Q: What does r2SCAN + SOC give for FeCr4Nb5 [P4/mmm, tetragonal]?
A: The magnetization due to electron spin is 0.16 T.